Calculated properties

crystal & symmetry & functional & result \\
\hline
Sr$_{2}$PdZrO$_{6}$ & P2$_{1}$/c & r²SCAN & mean Bader basin volume (Sr) 16.0 Å³; mean Bader basin volume (Pd) 10.5 Å³; mean Bader basin volume (Zr) 9.7 Å³; mean Bader basin volume (O) 12.9 Å³ \\
CsInSe$_{2}$ & C2/c & r2SCAN+rVV10 & mean Bader basin volume (Cs) 39.0 Å³; mean Bader basin volume (In) 20.8 Å³; mean Bader basin volume (Se) 40.5 Å³ \\
YNi4Ag & F-43m & r²SCAN & mean Bader basin volume (Y) 13.3 Å³; mean Bader basin volume (Ni) 13.1 Å³; mean Bader basin volume (Ag) 17.4 Å³ \\
Cu$_{2}$Mn$_{2}$O$_{7}$ & Fdd2 & r2SCAN+U & mean Bader basin volume (Cu) 9.8 Å³; mean Bader basin volume (Mn) 7.6 Å³; mean Bader basin volume (O) 13.6 Å³ \\
LaMnCuSi$_{2}$ & I$\bar{4}$m2 & r²SCAN & mean Bader basin volume (La) 21.0 Å³; mean Bader basin volume (Mn) 13.6 Å³; mean Bader basin volume (Cu) 14.9 Å³; mean Bader basin volume (Si) 19.9 Å³ \\
BaPtRhO6 & P312 & r²SCAN & mean Bader basin volume (Ba) 26.0 Å³; mean Bader basin volume (Pt) 12.2 Å³; mean Bader basin volume (Rh) 10.3 Å³; mean Bader basin volume (O) 14.5 Å³ \\
FeTiRuO$_{6}$ & P$\bar{3}$1c & r2SCAN+U & mean Bader basin volume (Fe) 7.8 Å³; mean Bader basin volume (Ti) 6.7 Å³; mean Bader basin volume (Ru) 9.7 Å³; mean Bader basin volume (O) 11.6 Å³ \\
Tl$_{4}$HgF$_{4}$ & I4/m & r2SCAN+rVV10 & mean Bader basin volume (Tl) 27.3 Å³; mean Bader basin volume (Hg) 34.6 Å³; mean Bader basin volume (F) 13.6 Å³ \\
MgV$_{6}$O$_{5}$F$_{19}$ & P1 & r2SCAN+U+rVV10 & mean Bader basin volume (Mg) 4.9 Å³; mean Bader basin volume (V) 6.5 Å³; mean Bader basin volume (O) 14.1 Å³; mean Bader basin volume (F) 14.1 Å³ \\
LiNpSn$_{2}$Br$_{8}$ & P2/m & r2SCAN+U & mean Bader basin volume (Li) 4.3 Å³; mean Bader basin volume (Np) 22.6 Å³; mean Bader basin volume (Sn) 24.1 Å³; mean Bader basin volume (Br) 41.0 Å³ \\
C$_{10}$H$_{10}$ClFN$_{2}$OS & P$\bar{1}$ & r2SCAN+rVV10 & mean Bader basin volume (C) 9.0 Å³; mean Bader basin volume (H) 5.5 Å³; mean Bader basin volume (O) 17.5 Å³; mean Bader basin volume (N) 13.5 Å³; mean Bader basin volume (S) 28.5 Å³; mean Bader basin volume (Cl) 30.0 Å³ \\
Sc$_{2}$Ni$_{9}$Sn & P4/mmm & r²SCAN & mean Bader basin volume (Sc) 9.3 Å³; mean Bader basin volume (Ni) 12.9 Å³; mean Bader basin volume (Sn) 14.7 Å³ \\
Y$_{2}$Pd$_{2}$In & Immm & r²SCAN & mean Bader basin volume (Y) 16.5 Å³; mean Bader basin volume (Pd) 25.4 Å³; mean Bader basin volume (In) 26.6 Å³ \\
MnRuGe$_{4}$ & I4/mcm & r²SCAN & mean Bader basin volume (Mn) 11.8 Å³; mean Bader basin volume (Ru) 16.5 Å³; mean Bader basin volume (Ge) 17.1 Å³ \\
Tb2ReC2 & Pnma & r²SCAN & mean Bader basin volume (Tb) 16.5 Å³; mean Bader basin volume (Re) 22.0 Å³; mean Bader basin volume (C) 14.3 Å³ \\
Ti$_{2}$TaGe$_{2}$ & P4/mbm & r²SCAN & mean Bader basin volume (Ti) 10.7 Å³; mean Bader basin volume (Ta) 19.3 Å³; mean Bader basin volume (Ge) 19.6 Å³ \\